Calculated properties

## ZnCN$_2$ (space group R$\bar{3}$m, no. 166)
r2SCAN results
strongest infrared line: 2071 cm-1
strongest infrared line's intensity: 4198 km/mol
total infrared intensity: 5410 km/mol
highest polar longitudinal frequency: 2247 cm-1

## GdMoO$_4$F (space group P2$_1$/c, no. 14)
r2SCAN and HSE06 results
strongest infrared line: 730 cm-1
strongest infrared line's intensity: 1284 km/mol
total infrared intensity: 5247 km/mol
highest polar longitudinal frequency: 993 cm-1

## AgMgVO4 (space group I-4)
r2SCAN results
strongest infrared line: 809 cm-1
strongest infrared line's intensity: 1974 km/mol
total infrared intensity: 4530 km/mol
highest polar longitudinal frequency: 914 cm-1

## Ba$_6$Ni$_5$O$_{15}$ (space group R32, no. 155)
PBEsol+U results
strongest infrared line: 547 cm-1
strongest infrared line's intensity: 2525 km/mol
total infrared intensity: 14851 km/mol
highest polar longitudinal frequency: 652 cm-1

## Ba$_3$SnP$_3$ (space group P2$_1$/c, no. 14)
r2SCAN+rVV10 and r2SCAN results
strongest infrared line: 293 cm-1
strongest infrared line's intensity: 704 km/mol
total infrared intensity: 4188 km/mol
highest polar longitudinal frequency: 339 cm-1

## YSeF (space group P2$_1$/m, no. 11)
r2SCAN results
strongest infrared line: 187 cm-1
strongest infrared line's intensity: 196 km/mol
total infrared intensity: 1130 km/mol
highest polar longitudinal frequency: 470 cm-1

## Sr$_2$Se$_3$ (space group C2/c, no. 15)
r2SCAN+rVV10 and r2SCAN results
strongest infrared line: 73 cm-1
strongest infrared line's intensity: 206 km/mol
total infrared intensity: 933 km/mol
highest polar longitudinal frequency: 218 cm-1

## cubic Li$_3$Sb
r2SCAN results
strongest infrared line: 164 cm-1
strongest infrared line's intensity: 1461 km/mol
total infrared intensity: 1528 km/mol
highest polar longitudinal frequency: 342 cm-1

## Sr3Mn2TaO9 (space group P-3m1)
r2SCAN+U and HSE06 results
strongest infrared line: 581 cm-1
strongest infrared line's intensity: 5965 km/mol
total infrared intensity: 23285 km/mol
highest polar longitudinal frequency: 788 cm-1

## Mg$_3$V$_4$(PO$_4$)$_6$ (space group P$\bar{1}$, no. 2)
r2SCAN+U and HSE06 results
strongest infrared line: 1154 cm-1
strongest infrared line's intensity: 3630 km/mol
total infrared intensity: 34440 km/mol
highest polar longitudinal frequency: 1267 cm-1

## CsNaTiO$_3$ (space group Cmcm, no. 63)
r2SCAN results
strongest infrared line: 317 cm-1
strongest infrared line's intensity: 1634 km/mol
total infrared intensity: 4040 km/mol
highest polar longitudinal frequency: 847 cm-1

## YTeO$_3$(NO$_3$) (space group Cmce, no. 64)
r2SCAN+rVV10 and r2SCAN results
strongest infrared line: 316 cm-1
strongest infrared line's intensity: 1903 km/mol
total infrared intensity: 6269 km/mol
highest polar longitudinal frequency: 1562 cm-1

## KSbClF3 (space group Pbca)
r2SCAN results
strongest infrared line: 482 cm-1
strongest infrared line's intensity: 232 km/mol
total infrared intensity: 1414 km/mol
highest polar longitudinal frequency: 575 cm-1

## ZnMnSnO4 (space group P4122)
r2SCAN+U and HSE06 results
strongest infrared line: 378 cm-1
strongest infrared line's intensity: 643 km/mol
total infrared intensity: 4149 km/mol
highest polar longitudinal frequency: 657 cm-1

## RbW3Cl9 (space group P-3)
r2SCAN+U and HSE06 results
strongest infrared line: 263 cm-1
strongest infrared line's intensity: 285 km/mol
total infrared intensity: 1026 km/mol
highest polar longitudinal frequency: 327 cm-1

## BaYAgTe$_3$ (space group Cmcm, no. 63)
r2SCAN+rVV10 and r2SCAN results
strongest infrared line: 118 cm-1
strongest infrared line's intensity: 371 km/mol
total infrared intensity: 1119 km/mol
highest polar longitudinal frequency: 180 cm-1

## Sr2GaWO6 (space group P21/c)
r2SCAN+U and HSE06 results
strongest infrared line: 620 cm-1
strongest infrared line's intensity: 1209 km/mol
total infrared intensity: 10269 km/mol
highest polar longitudinal frequency: 770 cm-1

## Ba$_6$Te$_3$Se$_2$S (space group C2/m, no. 12)
r2SCAN+rVV10 and r2SCAN results
strongest infrared line: 111 cm-1
strongest infrared line's intensity: 388 km/mol
total infrared intensity: 2423 km/mol
highest polar longitudinal frequency: 192 cm-1

## ZnIn2SnP4 (space group I-42m)
r2SCAN results
strongest infrared line: 303 cm-1
strongest infrared line's intensity: 1614 km/mol
total infrared intensity: 2795 km/mol
highest polar longitudinal frequency: 348 cm-1

## PbZrF$_6$ (space group Cmme, no. 67)
r2SCAN results
strongest infrared line: 432 cm-1
strongest infrared line's intensity: 873 km/mol
total infrared intensity: 3466 km/mol
highest polar longitudinal frequency: 596 cm-1

## RbHf$_2$Br$_9$ (space group P2/c, no. 13)
r2SCAN+rVV10 and r2SCAN results
strongest infrared line: 221 cm-1
strongest infrared line's intensity: 272 km/mol
total infrared intensity: 1142 km/mol
highest polar longitudinal frequency: 251 cm-1

## RbEu$_3$F$_{10}$ (space group Fm$\bar{3}$m, no. 225)
r2SCAN and HSE06 results
strongest infrared line: 241 cm-1
strongest infrared line's intensity: 1544 km/mol
total infrared intensity: 4101 km/mol
highest polar longitudinal frequency: 518 cm-1

## K$_2$TiS$_3$ (space group C2/c, no. 15)
r2SCAN+rVV10 and r2SCAN results
strongest infrared line: 230 cm-1
strongest infrared line's intensity: 1688 km/mol
total infrared intensity: 2784 km/mol
highest polar longitudinal frequency: 501 cm-1

## HfGeO$_4$ (space group I4$_1$/a, no. 88)
r2SCAN results
strongest infrared line: 692 cm-1
strongest infrared line's intensity: 1492 km/mol
total infrared intensity: 5052 km/mol
highest polar longitudinal frequency: 830 cm-1

## orthorhombic CaH$_2$
r2SCAN results
strongest infrared line: 617 cm-1
strongest infrared line's intensity: 1607 km/mol
total infrared intensity: 5972 km/mol
highest polar longitudinal frequency: 1204 cm-1

## litidionite (KNaCuSi$_4$O$_{10}$)
r2SCAN and HSE06 results
strongest infrared line: 983 cm-1
strongest infrared line's intensity: 2342 km/mol
total infrared intensity: 11093 km/mol
highest polar longitudinal frequency: 1195 cm-1

## Cu$_3$Mo$_2$O$_9$ (space group P$\bar{1}$, no. 2)
r2SCAN and PBEsol+U results
strongest infrared line: 894 cm-1
strongest infrared line's intensity: 1695 km/mol
total infrared intensity: 9743 km/mol
highest polar longitudinal frequency: 984 cm-1

## La$_2$ZnTi$_2$O$_8$ (space group P$\bar{4}$m2, no. 115)
r2SCAN results
strongest infrared line: 296 cm-1
strongest infrared line's intensity: 3531 km/mol
total infrared intensity: 16962 km/mol
highest polar longitudinal frequency: 844 cm-1